Simulation summary

[PBEsol+DMFT] W5Co in Cmmm, -1.5% uniaxial strain along [100]: electronic heat capacity coefficient γ = 40.068 mJ/(mol K²)
[PBEsol+DMFT] Al4 Fe3 Mn2 in P-3m1, No. 164: electronic heat capacity coefficient γ = 99.27 mJ/(mol K²)
[PBEsol+DMFT] Cr3 Mo3 P4 Zr1 in P-6m2, No. 187: electronic heat capacity coefficient γ = 31.24 mJ/(mol K²)
[PBEsol+DMFT] As1 Ga1 Ni5 in P4/mmm, No. 123: electronic heat capacity coefficient γ = 3.514 mJ/(mol K²)
[PBEsol+DMFT] Si2 V2 W1 in P4/mbm, No. 127: electronic heat capacity coefficient γ = 10.360 mJ/(mol K²)
[PBEsol+DMFT] Hf1 Nb1 Sn1 in I4/mmm, No. 139, (001)-oriented surface, 15.2 Å film: electronic heat capacity coefficient γ = 2.529 mJ/(mol K²)
[PBEsol+DMFT] Al3 Fe2 Ir1 in P4/mmm, No. 123, (110)-oriented surface, 4.1 Å film: electronic heat capacity coefficient γ = 98.70 mJ/(mol K²)
[PBEsol+DMFT] HfFe4Zr in F-43m: electronic heat capacity coefficient γ = 68.28 mJ/(mol K²)
[PBEsol+DMFT] Ti4TaC5 in I4/m, on the lattice of Zr4TaC5: electronic heat capacity coefficient γ = 6.62 mJ/(mol K²)
[PBEsol+DMFT] Ge1 Ru1 Sc1 in P-62m, No. 189: electronic heat capacity coefficient γ = 2.229 mJ/(mol K²)
[PBEsol+DMFT] LaScPd2In2 in P-3m1: electronic heat capacity coefficient γ = 10.218 mJ/(mol K²)
[PBEsol+DMFT] Rh3 Y2 Zn1 in R-3m, No. 166: electronic heat capacity coefficient γ = 9.498 mJ/(mol K²)